DFT results

r2SCAN run on monoclinic TaMn2Pd8 (C2/m) finished: magnitude of CQ(Mn) = 10.7 MHz, highest Mn NQR frequency = 2.85 MHz
r2SCAN run on Sc2HfRu3 (P4/mmm) finished: magnitude of CQ(Hf) = 80.0 MHz, highest Hf NQR frequency = 17.1 MHz
r2SCAN run on La2RuAl3 (R-3m) finished: magnitude of CQ(Ru) = 34.5 MHz, highest Ru NQR frequency = 10.4 MHz, EFG Vzz (Al) = 1.39 ×10²¹ V/m², electric field gradient asymmetry η at the aluminum nucleus = 0.98, magnitude of CQ(Al) = 4.94 MHz, highest Al NQR frequency = 1.31 MHz
r2SCAN run on hexagonal YZnGe (P63/mmc) finished: magnitude of CQ(Ge) = 12.6 MHz, highest Ge NQR frequency = 2.10 MHz
r2SCAN+rVV10 run on monoclinic C2HAg2ClN2S2 (P21/c) finished: magnitude of CQ(Cl) = 5.20 MHz, highest Cl NQR frequency = 2.63 MHz
r2SCAN run on orthorhombic MnB4 (Immm) finished: magnitude of CQ(B) = 0.947 MHz, highest B NQR frequency = 0.541 MHz
r2SCAN+rVV10 run on cubic KRuBr6 (F-43m) finished: magnitude of CQ(Ru) = 0.150 MHz, highest Ru NQR frequency = 0.045 MHz, EFG Vzz (Br) = 40.2 ×10²¹ V/m², electric field gradient asymmetry η at the bromine nucleus = 0.11, magnitude of CQ(Br) = 300 MHz, highest Br NQR frequency = 150 MHz
r2SCAN run on tetragonal MnRh6Cu (P4/mmm) finished: magnitude of CQ(Cu) = 0.754 MHz, highest Cu NQR frequency = 0.377 MHz
r2SCAN+U run on trigonal CrRhAsO6 (P-31c) finished: magnitude of CQ(O) = 6.69 MHz, highest O NQR frequency = 1.77 MHz
r2SCAN+rVV10 run on triclinic Bi2ZnF12 (P-1) finished: magnitude of CQ(Zn) = 3.59 MHz, highest Zn NQR frequency = 0.994 MHz
r2SCAN+rVV10 run on triclinic C16H12F3NO4S (P-1) finished: magnitude of CQ(S) = 13.3 MHz, highest S NQR frequency = 6.68 MHz
r2SCAN+rVV10 run on GeO (I4/m) finished: magnitude of CQ(O) = 5.94 MHz, highest O NQR frequency = 1.76 MHz
r2SCAN run on orthorhombic DyPdGa (Pnma) finished: magnitude of CQ(Ga) = 29.0 MHz, highest Ga NQR frequency = 14.6 MHz
r2SCAN run on monoclinic Pb2Pd(SeO3)2Cl2 (P21/c) finished: magnitude of CQ(Cl) = 29.0 MHz, highest Cl NQR frequency = 14.5 MHz
r2SCAN+rVV10 run on tetragonal BaMgSbF (P4/nmm) finished: magnitude of CQ(Mg) = 0.261 MHz, highest Mg NQR frequency = 0.078 MHz, EFG Vzz (Sb) = 0.58 ×10²¹ V/m², electric field gradient asymmetry η at the antimony nucleus = 0.00, magnitude of CQ(Sb) = 7.58 MHz, highest Sb NQR frequency = 2.27 MHz
r2SCAN+rVV10 run on triclinic C28H29ClCuN3O4 (P1) finished: magnitude of CQ(Cl) = 0.476 MHz, highest Cl NQR frequency = 0.267 MHz
r2SCAN run on tetragonal Ti2RuGa2 (P4/mbm) finished: magnitude of CQ(Ru) = 118 MHz, highest Ru NQR frequency = 35.5 MHz, EFG Vzz (Ga) = -2.51 ×10²¹ V/m², electric field gradient asymmetry η at the gallium nucleus = 0.10, magnitude of CQ(Ga) = 10.4 MHz, highest Ga NQR frequency = 5.20 MHz
r2SCAN run on CrMnGaN (P-3m1) finished: magnitude of CQ(Mn) = 7.10 MHz, highest Mn NQR frequency = 2.01 MHz, EFG Vzz (Ga) = -12.1 ×10²¹ V/m², electric field gradient asymmetry η at the gallium nucleus = 0.01, magnitude of CQ(Ga) = 49.8 MHz, highest Ga NQR frequency = 24.9 MHz
r2SCAN run on orthorhombic LaCuSnSe3 (Pnma) finished: magnitude of CQ(Cu) = 8.04 MHz, highest Cu NQR frequency = 4.03 MHz, EFG Vzz (Sn) = 6.90 ×10²¹ V/m², electric field gradient asymmetry η at the tin nucleus = 0.80
r2SCAN run on orthorhombic Sc2MnCo2 (Immm) finished: magnitude of CQ(Mn) = 62.0 MHz, highest Mn NQR frequency = 18.6 MHz, EFG Vzz (Co) = 1.06 ×10²¹ V/m², electric field gradient asymmetry η at the cobalt nucleus = 0.92, magnitude of CQ(Co) = 10.8 MHz, highest Co NQR frequency = 2.09 MHz
r2SCAN+U+rVV10 run on triclinic MnInF3 (P-1) finished: magnitude of CQ(In) = 136 MHz, highest In NQR frequency = 21.9 MHz
r2SCAN+U+rVV10 run on monoclinic CrH2Br6 (C2/c) finished: magnitude of CQ(Cr) = 3.11 MHz, highest Cr NQR frequency = 1.63 MHz, electric field gradient asymmetry η at the hydrogen nucleus = 0.02
r2SCAN run on TiNb2Bi (Cmcm) finished: magnitude of CQ(Bi) = 79.4 MHz, highest Bi NQR frequency = 12.5 MHz
r2SCAN run on orthorhombic SrMgZn2 (Pnma) finished: magnitude of CQ(Mg) = 4.63 MHz, highest Mg NQR frequency = 1.30 MHz
r2SCAN run on LaMoO4F (P21/c) finished: magnitude of CQ(Mo) = 2.29 MHz, highest Mo NQR frequency = 0.610 MHz, EFG Vzz (F) = 1.69 ×10²¹ V/m², electric field gradient asymmetry η at the fluorine nucleus = 0.91
r2SCAN run on tetragonal BaMg2Tl2 (I4/mmm) finished: magnitude of CQ(Mg) = 0.828 MHz, highest Mg NQR frequency = 0.248 MHz, EFG Vzz (Tl) = 14.5 ×10²¹ V/m², electric field gradient asymmetry η at the thallium nucleus = 0.00
r2SCAN+rVV10 run on monoclinic Rb2KNaI4 (P2/m) finished: magnitude of CQ(Na) = 0.284 MHz, highest Na NQR frequency = 0.142 MHz
r2SCAN run on tetragonal LaPt2In2 (I4/mmm) finished: magnitude of CQ(In) = 87.0 MHz, highest In NQR frequency = 14.5 MHz
r2SCAN run on Fe14CoNi (Cmmm) finished: magnitude of CQ(Ni) = 6.17 MHz, highest Ni NQR frequency = 3.15 MHz
r2SCAN run on tetragonal BaCo2GeAs (I4mm) finished: magnitude of CQ(Co) = 16.9 MHz, highest Co NQR frequency = 3.46 MHz, EFG Vzz (Ge) = 3.92 ×10²¹ V/m², electric field gradient asymmetry η at the germanium nucleus = 0.18, magnitude of CQ(Ge) = 18.6 MHz, highest Ge NQR frequency = 3.09 MHz
r2SCAN run on NaAl(CO3)(OH)2 (Imma) finished: magnitude of CQ(Al) = 6.25 MHz, highest Al NQR frequency = 1.83 MHz, EFG Vzz (H) = 3.41 ×10²¹ V/m², electric field gradient asymmetry η at the hydrogen nucleus = 0.02, magnitude of CQ(H) = 0.235 MHz, highest H NQR frequency = 0.178 MHz
r2SCAN run on monoclinic MgHg(SO4)2 (C2/m) finished: magnitude of CQ(S) = 2.97 MHz, highest S NQR frequency = 1.50 MHz